Calculated properties

Ba2La2O5 [P21/c] / r2SCAN with the gap of HSE06, with independent particles / highest principal long-wave refractive index 2.03 / energy of the single oscillator that stands for its dispersion 9.3 eV